Simulation summary

r2SCAN gives VRh2Zn (space group Pmmm) a density of states at the Fermi level of 0.45 per eV per atom.
r2SCAN gives TiTa2Mo (space group No. 123) an ε2^inter(0.5 eV) of 149, an ε2^inter(0.75 eV) of 57, an ε2^inter(1 eV) of 27, an ε2^inter(1.25 eV) of 20, an ε2^inter(1.5 eV) of 24 and an ε2^inter(2 eV) of 19.
r2SCAN predicts that Li2NiP2S6 (space group P312) has an electron eff. mass (ab plane) of 12 m0.
r2SCAN predicts that NaRhSe2 (space group No. 166) has a calculated density of 5.808 g/cm³, an average nearest-neighbor distance ⟨dNN⟩ of 2.634 Å, a lattice parameter a of 3.778 Å, a length of lattice vector c of 19.70 Å and a mean bond length between the Na site and its 6 nearest neighbours of 2.972 Å.
HSE06 gives RbTaSi3O9 (space group P-6c2) a theoretical electronic band gap of 6.0 eV.
r²SCAN+rVV10 gives TlAgAlF7 (space group Imma) a DOS effective mass of electrons mde of 0.68 m0, a density of states effective mass of holes mdh of 12.96 m0, a smallest splitting between the lowest and next conduction bands near the conduction band minimum of 2.06 eV, a lightest principal electron mass of 0.64 m0, a maximum directional electron effective mass of 0.80 m0 and an energy separation between the CBM and the opposite-spin conduction band edge of 0.00 eV.
HSE06 predicts that a neutral zinc vacancy (V_{Zn}) in Zr2Pd4ZnAl (space group No. 164) (72-atom simulation cell) has a D(E) averaged from about 0.4 eV below to about 0.4 eV above EF of 0.462 states/eV per atom.
PBEsol gives calcium peroxide (space group No. 33) a mean atomic volume of 12 A^3/atom.
r²SCAN+rVV10 shifted to the HSE06 gap gives C15H9BrMnN3O3 (space group No. 2) a static refractive index n(0) of 1.94, a clamped-ion dielectric permittivity ε(∞) of 3.75, a refractive index at a wavelength of 589 nm of 2.04, an optical anisotropy Δn in the long-wavelength limit of 0.417, a birefringence value (Δn) at λ = 589 nm of 0.533 and an Abbe number Vd of 10.
r²SCAN+U gives LiAcNpO5 (space group No. 15) an E_hull of 0.0 meV per atom and a calculated density of 7.52 g/cm³.
r²SCAN+rVV10 gives Fm-3m NaCl(100) on F-43m AlP(110), fit 2 a work of separation of 0.257 J/m2, a shortest film–substrate distance of 2.37 Å and an interface dipole potential of -1.47 eV.
r2SCAN predicts that TaNb3(PO4)6 (space group No. 146) has an electron effective mass of 16.00 m0.
r²SCAN+rVV10 gives NaSrSb (space group No. 189) a conduction-band density-of-states effective mass of 0.41 m0, an effective conduction band density of states (300 K) of 6.5e+18 per cm³, a CB1–CB2 separation of 0.33 eV, a hole effective mass mh* of 0.52 m0, a density of states effective mass of holes of 0.70 m0 and an effective valence band density of states (300 K) of 1.5e+19 per cm³.
r2SCAN predicts that PtAgAu (space group P3m1) has a Pt 5d PDOS at EF (states/eV/Pt atom) of 0.62, an Ag 4d PDOS at EF (states/eV/Ag atom) of 0.044 and an Au 5d PDOS at EF (states/eV/Au atom) of 0.078.
In the lab, ZrAl3 (I4/mmm) shows a Young's modulus of 196 GPa (tetragonal). r2SCAN predicts that D023 zirconium trialuminide (space group No. 139) has a modulus of rigidity of 92 GPa and a Young's modulus of elasticity of 215 GPa.
r2SCAN predicts that Ca4HoO(BO3)3 (space group Cm) has a Ca RMS displacement per axis at 0 K of 0.049 Å, a Ho RMS displacement per axis at 0 K of 0.033 Å, a B RMS displacement per axis at 0 K of 0.053 Å and an O RMS displacement per axis at 0 K of 0.061 Å.
HSE06 predicts that a neutral indium-on-ytterbium antisite defect (In_{Yb}) in YbCoIn5 (space group No. 123) (28-atom host supercell, chemical potentials taken from the elemental phases) (remark: doubtful: it includes the strain energy of another functional's geometry) has an E_f of 2.7 eV.
r2SCAN gives Sr2Ag2In3 (space group No. 12) a volume-normalised absorption cross-section of a small spherical particle in water over 400–700 nm of 21 μm²/μm³ and a volume-normalised absorption cross-section of a small spherical particle in water over 700–1350 nm of 4.6 μm²/μm³.
r2SCAN gives RbAmO2 (space group R-3m) a size of the O NMR quadrupolar coupling CQ of 0.743 MHz and a frequency of the uppermost O NQR line of 0.223 MHz.
r2SCAN gives Tl2MnCl2Br4 (space group No. 139) (remark: doubtful) a directionally averaged hole effective mass (harmonic mean) of 1.062 m0.
r²SCAN+rVV10 gives PbGa2ZrCl8 (space group P2/m) a Vzz(Zr) of -8.31 ×10²¹ V/m², an EFG asymmetry (Zr) of 0.13, a size of the Zr NMR quadrupolar coupling CQ of 35.3 MHz and a frequency of the uppermost Zr NQR line of 10.6 MHz.
r2SCAN predicts that NaCrSe2 (space group R-3m) has a conduction-band density-of-states effective mass of 1.2 m0, an effective conduction band density of states (300 K) of 3.1e+19 per cm³, an energy distance to the next-lowest conduction band with the same spin orientation of 0.83 eV, an energy separation to the opposite-spin conduction band minimum of 0.77 eV, a hole effective mass mh* of 2.1 m0 and a density of states effective mass of holes of 2.5 m0.
PBEsol predicts that germanium carbide (space group No. 36) has a directionally averaged hole effective mass (harmonic mean) of 0.447 m0.
r2SCAN predicts that NaNF (space group No. 14) has an electron mass parallel to the c-axis of 1.7 m0 and an effective mass of electrons along the crystallographic b axis of 4.0 m0.
r2SCAN predicts that Pd5Ag5Au2 (space group No. 12) has a N(EF) including spin-orbit coupling of 0.32 per eV per atom.
r²SCAN + spin-orbit coupling gives electrons in the conduction band of La3Cu3Sb4 (space group No. 220) (remark: The undoped crystal's own electrons and holes change the coefficient by 10 μV/K or more up to 10¹⁹ per cm³ at 600 K and up to 10¹⁹ at 900 K, and the second set's often at heavier doping and lower temperature too. Those values hang on the gap, and on giving electrons and holes the same relaxation time. r2SCAN usually makes a gap too narrow. HSE06 gives these bands a gap of 0.40 eV) a thermopower S with 1e+18 carriers/cm³ at 600 K of -186 μV/K, a thermopower S with 1e+19 carriers/cm³ at 600 K of -258 μV/K, a thermopower S with 1e+20 carriers/cm³ at 600 K of -121 μV/K and a thermopower S with 1e+21 carriers/cm³ at 600 K of -55 μV/K.
r²SCAN+rVV10 gives CsCuOsBr6 (space group No. 149) a mean atomic volume of 34 A^3/atom.
AM05 gives Hf2Cr3Mn (space group No. 166) a min. optical phonon freq. at Γ (imag. as negative) of 162.2 1/cm.
r²SCAN+rVV10 gives Ta3VMoSe10 (space group No. 160) a barycentre of the filled part of the Se 4p band referenced to the Fermi energy of -3.20 eV.
r2SCAN gives Ca3Mn4Si4 (space group No. 217) a max. atomic-sphere spin moment ms of 3.31 Bohr magnetons and a ΔE (lowest non-altermagnetic order minus lowest altermagnetic order) of -35 meV per magnetic atom.
r²SCAN+D3(BJ) gives Ti3PtSe8 (space group No. 164) a mean atomic volume of 22 A^3/atom.
r2SCAN gives CaCu5Al7 (space group No. 44) a real part of the dielectric function at 633 nm of -2.7 and an imaginary part of the dielectric function at 633 nm of 32.